DFT results

At the r²SCAN level, trigonal CaY3Mg8 intermetallic (space group #156) shows a wavelength at the reflectance minimum of 560 nm and a reflectance at the dip of 47 %.
According to r²SCAN, tetragonal barium nickel phosphide BaNi2P2 (space group #139) has a wavelength at the reflectance minimum of 550 nm and a reflectance at the dip of 28 %.
According to r²SCAN, tetragonal barium scandium germanide BaScGe (space group #129) has a wavelength at the reflectance minimum of 420 nm and a reflectance at the dip of 39 %.
At the r²SCAN level, V5W2Al (space group I4/mmm) shows a wavelength at the reflectance minimum of 550 nm and a reflectance at the dip of 52 %.
According to r²SCAN, tetragonal Sr2ScZn3Sn4 intermetallic (space group #115) has a wavelength at the reflectance minimum of 460 nm and a reflectance at the dip of 47 %.
At the r²SCAN level, cubic ScRu2In intermetallic (space group #225) shows a wavelength at the reflectance minimum of 490 nm and a reflectance at the dip of 30 %.
At the r²SCAN level, tetragonal Ag3AuZn4 intermetallic (space group #139) shows a wavelength at the reflectance minimum of 410 nm and a reflectance at the dip of 57 %.
At the r²SCAN level, CaPtSn (space group Pnma) shows a wavelength at the reflectance minimum of 520 nm and a reflectance at the dip of 36 %.
At the r²SCAN level, hexagonal La2Pd7Al12 intermetallic (space group #174) shows a wavelength at the reflectance minimum of 450 nm and a reflectance at the dip of 48 %.
At the r²SCAN level, hexagonal lanthanum aluminum silicide LaAlSi (space group #187) shows a wavelength at the reflectance minimum of 520 nm and a reflectance at the dip of 39 %.
At the r²SCAN level, cubic ZrCo4Ni intermetallic (space group #216) shows a wavelength at the reflectance minimum of 530 nm and a reflectance at the dip of 56 %.
At the r²SCAN level, cubic Fe15Rh intermetallic (space group #221) shows a wavelength at the reflectance minimum of 400 nm and a reflectance at the dip of 48 %.
According to r²SCAN, PtZnIn4 (space group P4/mmm) has a wavelength at the reflectance minimum of 740 nm and a reflectance at the dip of 67 %.
According to r²SCAN, hexagonal DyAuIn intermetallic (space group #189) has a wavelength at the reflectance minimum of 490 nm and a reflectance at the dip of 45 %.
According to r²SCAN, TiCuAl2 (space group P4/mmm) has a wavelength at the reflectance minimum of 700 nm and a reflectance at the dip of 53 %.
At the r²SCAN level, orthorhombic Ca2Cu5Zn5 intermetallic (space group #47) shows a wavelength at the reflectance minimum of 390 nm and a reflectance at the dip of 42 %.
At the r²SCAN level, tetragonal Ti4RuRh3 intermetallic (space group #123) shows a wavelength at the reflectance minimum of 690 nm and a reflectance at the dip of 45 %.
According to r²SCAN+U, orthorhombic copper chromium tungsten oxide CuCr2WO8 (space group #65) has a wavelength at the reflectance minimum of 550 nm and a reflectance at the dip of 18 %.
According to r²SCAN, tetragonal zirconium telluride Zr3Te (space group #123) has a wavelength at the reflectance minimum of 400 nm and a reflectance at the dip of 43 %.
At the r²SCAN level, orthorhombic Sr2RhPdGa4 intermetallic (space group #38) shows a wavelength at the reflectance minimum of 390 nm and a reflectance at the dip of 38 %.
According to r²SCAN, orthorhombic WPt intermetallic (space group #51) has a wavelength at the reflectance minimum of 490 nm and a reflectance at the dip of 49 %.
According to r²SCAN, orthorhombic Mg3Al13 intermetallic (space group #38) has a wavelength at the reflectance minimum of 720 nm and a reflectance at the dip of 82 %.
At the r²SCAN level, hexagonal CaAg2Zn3 intermetallic (space group #191) shows a wavelength at the reflectance minimum of 420 nm and a reflectance at the dip of 47 %.
According to r²SCAN, Ca5In2Ga2 (space group Cmce) has a wavelength at the reflectance minimum of 700 nm and a reflectance at the dip of 51 %.
At the r²SCAN level, La2RhZn (space group P21/m) shows a wavelength at the reflectance minimum of 530 nm and a reflectance at the dip of 48 %.
According to r²SCAN, cubic YMg3 intermetallic (space group #221) has a wavelength at the reflectance minimum of 460 nm and a reflectance at the dip of 42 %.
According to r²SCAN, HfZrPd2Cu2In2 (space group P-4m2) has a wavelength at the reflectance minimum of 480 nm and a reflectance at the dip of 37 %.
According to r²SCAN, YMg4Ga2 (space group Cmmm) has a wavelength at the reflectance minimum of 700 nm and a reflectance at the dip of 61 %.
According to r²SCAN, rhombohedral ScCu3 intermetallic (space group #166) has a wavelength at the reflectance minimum of 460 nm and a reflectance at the dip of 44 %.
At the r²SCAN level, tetragonal Sc5Mg2Pd2Au intermetallic (space group #127) shows a wavelength at the reflectance minimum of 740 nm and a reflectance at the dip of 55 %.
According to r²SCAN, La2Ni4RhSb3 (space group P-4m2) has a wavelength at the reflectance minimum of 560 nm and a reflectance at the dip of 43 %.
According to r²SCAN, cubic yttrium scandium sulfide Y6ScS8 (space group #225) has a wavelength at the reflectance minimum of 450 nm and a reflectance at the dip of 4 %.